TaNbZn2 (space group P4mm) by mBEEF -> unit cell volume 65.87 Å³, number of formula units Z 1
claudetite I (As2O3) by HSE06+D3 -> unit cell volume (Z = 4) 305.0 Å³